| Formula | Space group | Functional | Reflectance at 450 nm [%] | Reflectance at 550 nm [%] | Reflectance at 633 nm [%] | Reflectance at 650 nm [%] |
|---|---|---|---|---|---|---|
| Mg3ZrCd4 | P4/mmm, no. 123 | r2SCAN | 56 | 59 | 61 | 62 |
| LaMg15 | P-6m2, no. 187 | r2SCAN | 84 | 83 | 83 | 83 |
| CaZn5Al2 | Immm | r2SCAN | 66 | 61 | 57 | 58 |
| ZrNi2Ga2 | P4/nmm | r2SCAN | 40 | 46 | 52 | 53 |
| La6As5Te | C2/m, no. 12 | r²SCAN+rVV10 | 32 | 32 | 34 | 35 |
| WPt2Zn | P4/mmm | r2SCAN | 51 | 54 | 60 | 61 |
| NbRh3Ga2 | P4/mmm, no. 123 | r2SCAN | 49 | 56 | 56 | 56 |
| ScRuIrIn | Pmmm, no. 47 | r2SCAN | 43 | 47 | 48 | 47 |
| Ca2LaInO | P4/mmm | r2SCAN | 44 | 44 | 45 | 45 |
| Ba3CaSb2O6 | P-3m1, no. 164 | r2SCAN | 14 | 25 | 35 | 36 |
| BaIn2Al2 | I4/mmm, no. 139 | r2SCAN | 66 | 61 | 59 | 59 |
| U2N2Se | P-3m1 | r2SCAN | 28 | 25 | 29 | 30 |
| TiIrAl | P-62m | r2SCAN | 54 | 56 | 55 | 57 |
| CaAuSb | P63/mmc, no. 194 | r2SCAN | 48 | 53 | 53 | 54 |
| Ba2CaAu4Sn3 | P-4m2, no. 115 | r2SCAN | 50 | 55 | 54 | 54 |
| Ti2MnCu | Fm-3m, no. 225 | r2SCAN | 53 | 51 | 55 | 56 |